DFT results

formula & symmetry & case & method & remark & formation energy with Fermi level at valence band top (charge -1) [eV] & formation energy with Fermi level at valence band top (charge -2) [eV] \\
\hline
ZnSiAsP & Cc & Mn atom occupying a Zn lattice site (Mn$_{Zn}$), growth conditions most conducive to defect formation & r2SCAN with HSE06 band edges & further charges may be stable & 2.15 & 4.65 \\